DFT results

triclinic P<sub>2</sub>TeO<sub>7</sub> (P-1, triclinic)
functional: r2SCAN
elastic constant (C11): 65.6 GPa
elastic constant (C12): 31.0 GPa
elastic constant (C13): 14.9 GPa
elastic constant (C22): 84.6 GPa
elastic constant (C23): 17.4 GPa
elastic constant (C33): 60.5 GPa

NiSn(SO4)2 (C2/m)
functional: r2SCAN+U
elastic constant (C46): -6.8 GPa